Calculated properties

1. Y3Al (Pm-3m): DFT-LDA volume of the unit cell 100.7 Å³, number of atoms in the cell 4
2. Nb$_3$Ru$_3$CN$_5$ (No. 99): GGA-PBEsol volume of the unit cell (Z = 1) 121.1 Å³, volume per atom 10.09 Å³
3. AgAu$_2$Mg$_3$ (No. 123): HSE volume of the unit cell (Z = 1) 107.6 Å³
4. TaAgF$_8$ (No. 63): r2SCAN+rVV10 volume of the unit cell (40 atoms) 531.6 Å³
5. Nb$_{10}$Sr$_{22}$O$_{47}$ (No. 1): r2SCANh volume of the unit cell 1215 Å³, number of atoms in the cell 79
6. PbGe$_7$ (No. 25): HSE volume of the unit cell (8 atoms) 199.3 Å³
7. C$_{15}$H$_{14}$N$_3$O$_2$Pd (No. 2): r2SCAN+rVV10 volume of the unit cell 669.9 Å³, number of atoms in the cell 70
8. high-pressure clinoenstatite (magnesium metasilicate): r2SCAN0 volume of the unit cell (40 atoms) 396.8 Å³
9. Cd$_3$Ag$_{21}$Si$_7$BO$_{32}$ (No. 146): r²SCAN volume of the unit cell (hexagonal axes) 2494 Å³, number of formula units Z 3, volume per atom 12.99 Å³
10. GaAl$_2$Cd$_3$As$_3$Se$_3$ (No. 8): r²SCAN volume of the unit cell (Z = 2) 610.7 Å³
11. Sr3HfSnO7 (I4mm): MACE-MPA-0 (machine-learned potential) volume of the unit cell (24 atoms) 355.5 Å³
12. CaSc$_2$S$_4$ (No. 227): PET-OMAD-S+D3(BJ) (machine-learned potential) volume of the unit cell 1259 Å³, number of atoms in the cell 56
13. CuIrLi$_2$H$_6$ (No. 164): r²SCAN volume of the unit cell (10 atoms) 96.90 Å³
14. PdIr$_3$La$_2$Sb$_4$ (No. 115): r²SCAN volume of the unit cell (10 atoms) 221.6 Å³
15. chalcopyrite silver gallium diselenide: GGA-PBEsol volume of the unit cell (Z = 4) 388.8 Å³
16. BeNaRbF$_4$ (No. 173): MS2 volume of the unit cell (14 atoms) 228.8 Å³
17. MgZn2As2 (P-3m1): HSE volume of the unit cell (Z = 1) 96.25 Å³
18. VLaCsSe$_4$ (No. 11): r2SCAN+rVV10 volume of the unit cell 445.5 Å³, number of formula units Z 2
19. V$_3$Bi$_2$Sr$_3$O$_{14}$ (No. 2): r²SCAN volume of the unit cell 642.4 Å³, number of formula units Z 2
20. C3Si7 (R3m): r²SCAN volume of the unit cell (hexagonal axes) 408.1 Å³, number of atoms in the cell 30
21. Ni$_4$S (No. 114): r²SCAN volume of the unit cell 108.8 Å³, number of formula units Z 2, volume per atom 10.88 Å³
22. Ga$_4$Pt$_3$MnSr$_2$ (No. 115): r²SCAN volume of the unit cell 198.8 Å³, number of formula units Z 1, volume per atom 19.88 Å³
23. Ag$_3$RbTe$_2$ (No. 164): WC (remark: doubtful: it relaxed to a cell whose proportions differ from the given one's by over 8%) volume of the unit cell 198.7 Å³, number of atoms in the cell 6, volume per atom 33.12 Å³
24. SnBa$_2$GeF$_8$ (No. 99): rVV10 volume of the unit cell 201.0 Å³, number of atoms in the cell 12, volume per atom 16.75 Å³
25. Au$_2$ScSi$_2$ (No. 139): r²SCAN volume of the unit cell 175.6 Å³, number of atoms in the cell 10
26. Sn$_3$GaCa$_3$ (No. 12): r²SCAN volume of the unit cell (Z = 4) 781.8 Å³
27. Sn$_3$SrBa$_2$O$_9$ (No. 164): GGA-PBE volume of the unit cell (15 atoms) 216.5 Å³
28. AlSeCl (No. 58): r2SCAN+rVV10 volume of the unit cell (12 atoms) 306.4 Å³
29. Co7Al8 (P4/m): BEEF-vdW volume of the unit cell 357.6 Å³, number of formula units Z 2
30. Cu2MnIn (Fm-3m): r²SCAN volume of the unit cell (Z = 4) 235.2 Å³, volume per atom 14.70 Å³
31. CuLi$_3$ (No. 25): r2SCAN+D4 volume of the unit cell 59.14 Å³, number of atoms in the cell 4
32. NbTa$_2$In$_2$S$_6$ (No. 155): r2SCAN+rVV10 volume of the unit cell (hexagonal axes, Z = 3) 708.2 Å³